Computed values

Ba3 Fe1 O5 in Fmmm; r2SCAN+U; net magnetic moment 4.00 μB/formula unit